Calculated properties

| formula | space group | measured | theory | enthalpy of formation [eV/atom] |
|---|---|---|---|---|
| SrYAgTe$_3$ | Cmcm, orthorhombic | - | r²SCAN+rVV10 | -1.42 |
| La$_2$CrO$_5$ | Pnma, orthorhombic | - | r²SCAN+U | -3.21 |
| TiW | I4/mmm, tetragonal | - | r2SCAN | 0.02 |
| botallackite (tribasic copper chloride) | - | Cu2(OH)3Cl (atacamite, Pnma): formation enthalpy = -0.9545 eV/atom | r²SCAN+rVV10 | -0.94 |